Calculated properties

Task: estimate the r2SCAN+rVV10 result for ThTe3 (Cmcm).
Answer: solar absorptivity of a planar surface 51 %, plasmonic quality factor −ε$_{1}$/ε$_{2}$ at 633 nm 0.00 and reflectance at 633 nm 36 %

Q: What does r²SCAN give for SnCa (P4/mmm)?
A: The solar absorptivity of a planar surface is 37 %, the plasmonic quality factor −ε$_{1}$/ε$_{2}$ at 555 nm is 0.43, the reflectance at 555 nm is 57 %, the difference in reflectivity between polarization directions at a wavelength of 555 nm is 31 points and the ratio of the two largest principal plasma energies (smaller/larger) is 1.

Task: estimate the r²SCAN result for In$_{3}$Pt$_{2}$ (P-3m1).
Answer: solar absorptivity of a planar surface 43 %, plasmonic quality factor −ε$_{1}$/ε$_{2}$ at 633 nm 0.00, reflectance at 633 nm 55 %, light transmittance τ$_{v}$ of a layer of thickness 10 nm under daylight illumination 20 %, difference in reflectivity between polarization directions at a wavelength of 633 nm 5 points and ratio of the two largest principal plasma energies (smaller/larger) 1

Task: estimate the r2SCAN+rVV10 result for OsLiB (P4/nmm).
Answer: solar absorptivity of a planar surface 61 %, plasmonic quality factor −ε$_{1}$/ε$_{2}$ at 633 nm 0.00, reflectance at 633 nm 22 %, light transmittance τ$_{v}$ of a layer of thickness 10 nm under daylight illumination 53 %, difference in reflectivity between polarization directions at a wavelength of 633 nm 12 points and ratio of the two largest principal plasma energies (smaller/larger) 1

Task: estimate the r2SCAN+rVV10 result for PdV$_{4}$Nb$_{3}$ (Im-3m).
Answer: solar absorptivity of a planar surface 33 %, plasmonic quality factor −ε$_{1}$/ε$_{2}$ at 633 nm 0.39, reflectance at 633 nm 65 %, light transmittance τ$_{v}$ of a layer of thickness 10 nm under daylight illumination 19 %, difference in reflectivity between polarization directions at a wavelength of 633 nm 2 points and mean imaginary relative permittivity ε″ due to interband transitions in the 800–2500 nm range 70.2

Task: estimate the r²SCAN result for PdLiGe$_{2}$ (Pbam) (wavelength: 800, thickness: 10).
Answer: solar absorptivity of a planar surface 35 %, light transmittance τ$_{v}$ of a layer of thickness 10 nm under daylight illumination 19 %, spectral width of the hyperbolic region 0.00 eV and difference in reflectivity between polarization directions at a wavelength of 800 nm 4 points

Q: What does r²SCAN give for ZnPt$_{2}$Ge$_{2}$ (P-3m1)?
A: The solar absorptivity of a planar surface is 40 %, the plasmonic quality factor −ε$_{1}$/ε$_{2}$ at 633 nm is 0.00, the reflectance at 633 nm is 58 %, the light transmittance τ$_{v}$ of a layer of thickness 10 nm under daylight illumination is 16 % and the difference in reflectivity between polarization directions at a wavelength of 633 nm is 9 points.

Q: What does r²SCAN give for Ni$_{2}$YSi$_{2}$ (I4/mmm)?
A: The solar absorptivity of a planar surface is 42 %, the plasmonic quality factor −ε$_{1}$/ε$_{2}$ at 633 nm is 0.13, the reflectance at 633 nm is 48 %, the difference in reflectivity between polarization directions at a wavelength of 633 nm is 10 points and the ratio of the two largest principal plasma energies (smaller/larger) is 0.78.